| Formula | Symmetry | Theory | Remark | Result | expt. |
|---|---|---|---|---|---|
| Li2HgBr4 | I-4 | r²SCAN+rVV10 shifted to the HSE06 gap | - | refractive index in the long-wavelength limit 1.88; high-frequency dielectric constant 3.53; refractive index at 589 nm 1.95; double refraction at long wavelengths 0.004; birefringence (λ = 589 nm) 0.003; V-number 17 | - |
| Cl<sub>6</sub>K<sub>2</sub>ScTl | R3, no. 146 | r²SCAN+rVV10 shifted to the HSE06 gap | - | refractive index in the long-wavelength limit 1.73; high-frequency dielectric constant 3.01; refractive index at 589 nm 1.77; double refraction at long wavelengths 0.014; birefringence (λ = 589 nm) 0.014; V-number 27 | - |
| Ca<sub>3</sub>Cd<sub>3</sub>CoO<sub>8</sub> | R-3m, no. 166 | r²SCAN+U shifted to the HSE06 gap | - | refractive index in the long-wavelength limit 2.08; high-frequency dielectric constant 4.35; refractive index at 589 nm 2.19; double refraction at long wavelengths 0.071; birefringence (λ = 589 nm) 0.091; V-number 12 | - |
| LaSeF | P-6m2 | r²SCAN shifted to the HSE06 gap | - | refractive index in the long-wavelength limit 2.37; high-frequency dielectric constant 5.63; refractive index at 589 nm 2.57; double refraction at long wavelengths 0.107; birefringence (λ = 589 nm) 0.077; energy at which direct absorption first reaches 1 per micrometre 2.22 eV | - |
| F<sub>7</sub>PbTa | P2<sub>1</sub>/m, no. 11 | r²SCAN shifted to the HSE06 gap + SOC | - | refractive index in the long-wavelength limit 1.70; high-frequency dielectric constant 2.88; refractive index at 589 nm 1.72; double refraction at long wavelengths 0.014; birefringence (λ = 589 nm) 0.015; V-number 50 | - |
| CsF<sub>8</sub>GaPb<sub>2</sub> | P-1, no. 2 | r²SCAN shifted to the HSE06 gap + SOC | - | refractive index in the long-wavelength limit 1.67; high-frequency dielectric constant 2.80; refractive index at 589 nm 1.70; double refraction at long wavelengths 0.038; birefringence (λ = 589 nm) 0.041; V-number 39 | - |
| Sm₂O₂Se | P3̄m1 | r²SCAN shifted to the HSE06 gap | - | refractive index in the long-wavelength limit 2.26; high-frequency dielectric constant 5.09; refractive index at 589 nm 2.33; double refraction at long wavelengths 0.035; birefringence (λ = 589 nm) 0.036; V-number 23 | - |
| Sb2TeSe2 | Pnma | r²SCAN+rVV10 shifted to the HSE06 gap | - | refractive index in the long-wavelength limit 5.51; high-frequency dielectric constant 30.4; refractive index at 589 nm 3.69; double refraction at long wavelengths 3.275; birefringence (λ = 589 nm) 1.585; energy at which direct absorption first reaches 1 per micrometre 0.55 eV | - |
| K3Ag3Bi2 | R-3m | r²SCAN shifted to the HSE06 gap + SOC | - | refractive index in the long-wavelength limit 3.20; high-frequency dielectric constant 10.2; refractive index at 589 nm 4.75; double refraction at long wavelengths 0.155; birefringence (λ = 589 nm) 0.750; energy at which direct absorption first reaches 1 per micrometre 1.20 eV | - |
| C<sub>10</sub>H<sub>4</sub>Cl<sub>8</sub>N<sub>2</sub>Zn | P4<sub>2</sub>nm, no. 102 | r²SCAN+rVV10 shifted to the HSE06 gap | - | refractive index in the long-wavelength limit 1.81; high-frequency dielectric constant 3.27; refractive index at 589 nm 1.86; double refraction at long wavelengths 0.066; birefringence (λ = 589 nm) 0.075; V-number 23 | - |
| AgAlSe<sub>2</sub> | P3m1, no. 156 | r²SCAN shifted to the HSE06 gap | - | refractive index in the long-wavelength limit 2.81; high-frequency dielectric constant 7.92; refractive index at 589 nm 3.16; double refraction at long wavelengths 0.136; birefringence (λ = 589 nm) 0.091; energy at which direct absorption first reaches 1 per micrometre 2.04 eV | AgAlSe2 (chalcopyrite, I-42d): refractive index 2.47 |
| B<sub>3</sub>CdKO<sub>6</sub> | C2/c, no. 15 | r²SCAN shifted to the HSE06 gap | - | refractive index in the long-wavelength limit 1.59; high-frequency dielectric constant 2.53; refractive index at 589 nm 1.60; double refraction at long wavelengths 0.090; birefringence (λ = 589 nm) 0.093; V-number 62 | - |
| CaTe | Pm-3m | r²SCAN shifted to the HSE06 gap + SOC | - | refractive index in the long-wavelength limit 2.87; high-frequency dielectric constant 8.25; refractive index at 589 nm 3.44; energy at which direct absorption first reaches 1 per micrometre 1.84 eV; calculated offset of the absorption onset above the band gap 1.48 eV; energy at which direct absorption first reaches 10 per micrometre 2.29 eV | - |
| Cl<sub>6</sub>CuHgNa<sub>2</sub> | P1, no. 1 | r²SCAN+rVV10 shifted to the HSE06 gap | - | refractive index in the long-wavelength limit 1.84; high-frequency dielectric constant 3.39; refractive index at 589 nm 1.92; double refraction at long wavelengths 0.111; birefringence (λ = 589 nm) 0.145; energy at which direct absorption first reaches 1 per micrometre 2.74 eV | - |
| MoMn2P12 | C2/c | r²SCAN shifted to the HSE06 gap | - | refractive index in the long-wavelength limit 4.08; high-frequency dielectric constant 16.6; refractive index at 589 nm 4.81; double refraction at long wavelengths 0.079; birefringence (λ = 589 nm) 0.156; energy at which direct absorption first reaches 1 per micrometre 1.22 eV | - |
| CsKO<sub>7</sub>U<sub>2</sub> | P4/mmm, no. 123 | r²SCAN shifted to the HSE06 gap + SOC | - | refractive index in the long-wavelength limit 1.99; high-frequency dielectric constant 3.94; refractive index at 589 nm 2.05; double refraction at long wavelengths 0.008; birefringence (λ = 589 nm) 0.027; V-number 21 | - |
| F<sub>6</sub>Fr<sub>2</sub>InTl | Fm-3m, no. 225 | r²SCAN shifted to the HSE06 gap | - | refractive index in the long-wavelength limit 1.65; high-frequency dielectric constant 2.71; refractive index at 589 nm 1.67; V-number 42; energy at which direct absorption first reaches 1 per micrometre 5.93 eV; calculated offset of the absorption onset above the band gap 0.51 eV | - |
| O<sub>7</sub>Pd<sub>2</sub>Pr<sub>2</sub> | Fd-3m, no. 227 | r²SCAN shifted to the HSE06 gap | 4f levels left out | refractive index in the long-wavelength limit 2.64; high-frequency dielectric constant 6.96; refractive index at 589 nm 2.88; energy at which direct absorption first reaches 1 per micrometre 2.79 eV; calculated offset of the absorption onset above the band gap 0.66 eV; energy at which direct absorption first reaches 10 per micrometre 3.13 eV | - |
| Sc2PuCl6 | C2/m | r²SCAN+rVV10 shifted to the HSE06 gap | - | refractive index in the long-wavelength limit 2.85; high-frequency dielectric constant 8.10; double refraction at long wavelengths 1.204; birefringence (λ = 589 nm) 1.407; energy at which direct absorption first reaches 1 per micrometre 0.69 eV | - |
| Cl<sub>4</sub>INa<sub>5</sub> | I4/m, no. 87 | r²SCAN+rVV10 shifted to the HSE06 gap | - | refractive index in the long-wavelength limit 1.65; high-frequency dielectric constant 2.74; refractive index at 589 nm 1.68; double refraction at long wavelengths 0.000; birefringence (λ = 589 nm) 0.000; V-number 40 | - |
| C<sub>10</sub>H<sub>15</sub>CuN<sub>3</sub>O<sub>4</sub> | P-1, no. 2 | r²SCAN+rVV10 shifted to the HSE06 gap | - | refractive index in the long-wavelength limit 1.65; high-frequency dielectric constant 2.74; refractive index at 589 nm 1.68; double refraction at long wavelengths 0.185; birefringence (λ = 589 nm) 0.196; V-number 32 | - |
| RbK2LiPb4 | Cmcm | r²SCAN shifted to the HSE06 gap + SOC | - | refractive index in the long-wavelength limit 3.93; high-frequency dielectric constant 15.4; refractive index at 589 nm 3.06; double refraction at long wavelengths 0.834; birefringence (λ = 589 nm) 0.863; energy at which direct absorption first reaches 1 per micrometre 0.63 eV | - |
| Ho<sub>3</sub>Li<sub>3</sub>S<sub>8</sub>Zr | R-3m, no. 166 | r²SCAN shifted to the HSE06 gap | - | refractive index in the long-wavelength limit 2.40; high-frequency dielectric constant 5.77; refractive index at 589 nm 2.56; double refraction at long wavelengths 0.151; birefringence (λ = 589 nm) 0.196; energy at which direct absorption first reaches 1 per micrometre 2.79 eV | - |
| F<sub>18</sub>O<sub>8</sub>Pb<sub>7</sub>V<sub>4</sub> | P2<sub>1</sub>/c, no. 14 | r²SCAN shifted to the HSE06 gap | - | refractive index in the long-wavelength limit 1.98; high-frequency dielectric constant 3.93; refractive index at 589 nm 2.04; double refraction at long wavelengths 0.118; birefringence (λ = 589 nm) 0.133; V-number 22 | - |